Calculated properties

crystal & method & remark & compressional wave velocity [km s⁻¹] & transverse sound velocity v$_t$ [km s⁻¹] \\
\hline
a-B$_{18.9}$Si$_{13.6}$Al$_3$Ca$_{2.3}$O$_{62.3}$ & r2SCAN+rVV10 & a learned potential made the glass & 4.95 & 2.93 \\
a-Si$_{20.8}$B$_{11.5}$Al$_{3.6}$O$_{64.2}$ & r2SCAN+rVV10 & a learned potential made the glass & 5.20 & 3.07 \\